Computed values

Calculations on the (110) surface plane of tetragonal Ag<sub>8</sub>Ga (I4/mmm) (12.1 Å thick film) with HSE12s yield a DOS near E<sub>F</sub> (about ±0.2 eV) of 0.278 states/eV per atom.
With r²SCAN + SOC, we obtain for Zr6MnFe (Amm2) a spin magnetization of 0.24 T.